Calculated properties

Calculations on rhombohedral KNi3TlS2 (R-3m) with r2SCAN+rVV10 yield a unit cell volume (hexagonal axes) of 428.2 Å³, a number of atoms in the cell of 21 and a volume per atom of 20.39 Å³.
With PET-OMAD-S+D3(BJ) (machine-learned potential), we obtain for CdSnS2 (R3m) a unit cell volume (hexagonal axes) of 297.5 Å³, a number of formula units Z of 3 and a volume per atom of 24.79 Å³.
Calculations on NbSn2PtTe4Se4 (P2/m) with r2SCAN+D3(BJ) yield a unit cell volume (Z = 1) of 329.5 Å³ and a volume per atom of 27.46 Å³.
Calculations on orthorhombic cadmium stannate with GGA-PBEsol yield a unit cell volume of 178.4 Å³, a number of formula units Z of 2 and a volume per atom of 12.74 Å³.